DFT results

orthorhombic Au3NbS2Se2 (No. 35) was studied in r²SCAN, where its V/N equals 27 A^3/atom.

Within r²SCAN, MnPd6Pt5 (Cmmm) is found to have a V/N of 15 A^3/atom.

cubic Th-V-Al compound ThV2Al20 (No. 227) was studied in r²SCAN, where its V/N equals 16 A^3/atom.

Within r2SCAN+rVV10, monoclinic rubidium scandium plutonium sulfide Rb3Sc2PuS6 (No. 12) is found to have a V/N of 25 A^3/atom.